First-principles data

crystal & symmetry & functional & result \\
\hline
Au2InSnBi & C2/m, No. 12 & r2SCAN+rVV10 & ħω_p (intraband, unscreened) 5.45 eV; minimum unscreened plasma energy over polarizations 4.56 eV; first (lowest) plasmon energy 10.91 eV; localised surface plasmon Q factor (−ε_1/ε_2) for 633 nm light 0.69; α_s (opaque sample) 27 %; T_lum (film thickness 10 nm) 17 % \\
Y6BiTe5 & C2/m, No. 12 & r2SCAN+rVV10 & ħω_p (intraband, unscreened) 4.70 eV; minimum unscreened plasma energy over polarizations 4.46 eV; first (lowest) plasmon energy 15.85 eV; α_s (opaque sample) 49 %; T_lum (film thickness 10 nm) 72 %; width of the photon-energy range with hyperbolic dispersion 0.00 eV \\
HfZr3Bi2P2 & P3m1, No. 156 & r2SCAN meta-GGA & ħω_p (intraband, unscreened) 2.41 eV; minimum unscreened plasma energy over polarizations 2.22 eV; first (lowest) plasmon energy 18.10 eV; α_s (opaque sample) 48 %; T_lum (film thickness 10 nm) 26 %; width of the photon-energy range with hyperbolic dispersion 0.00 eV \\
Pd2Cu2Au3 & C2/m, No. 12 & r2SCAN meta-GGA & ħω_p (intraband, unscreened) 5.92 eV; minimum unscreened plasma energy over polarizations 5.44 eV; localised surface plasmon Q factor (−ε_1/ε_2) for 633 nm light 0.53; α_s (opaque sample) 33 %; T_lum (film thickness 10 nm) 30 %; width of the photon-energy range with hyperbolic dispersion 0.00 eV \\
La2Au2Si3 & Cmcm, No. 63 & r2SCAN meta-GGA & ħω_p (intraband, unscreened) 2.56 eV; minimum unscreened plasma energy over polarizations 1.78 eV; first (lowest) plasmon energy 14.04 eV; α_s (opaque sample) 46 %; T_lum (film thickness 10 nm) 21 %; width of the photon-energy range with hyperbolic dispersion 0.00 eV \\
LaYPdAu & Amm2 & r2SCAN meta-GGA & ħω_p (intraband, unscreened) 4.03 eV; minimum unscreened plasma energy over polarizations 3.18 eV; first (lowest) plasmon energy 11.63 eV; localised surface plasmon Q factor (−ε_1/ε_2) for 633 nm light 0.06; α_s (opaque sample) 42 %; T_lum (film thickness 10 nm) 36 % \\
LaSc2Pd4Al & R-3m, No. 166 & r2SCAN meta-GGA & ħω_p (intraband, unscreened) 2.86 eV; first (lowest) plasmon energy 12.08 eV; localised surface plasmon Q factor (−ε_1/ε_2) for 633 nm light 0.82; α_s (opaque sample) 39 %; T_lum (film thickness 10 nm) 40 %; width of the photon-energy range with hyperbolic dispersion 0.00 eV \\
Lu2Sc3S6 & C2/m, No. 12 & r2SCAN meta-GGA & ħω_p (intraband, unscreened) 4.32 eV; minimum unscreened plasma energy over polarizations 3.95 eV; first (lowest) plasmon energy 19.37 eV; localised surface plasmon Q factor (−ε_1/ε_2) for 633 nm light 0.13; α_s (opaque sample) 53 %; T_lum (film thickness 10 nm) 84 % \\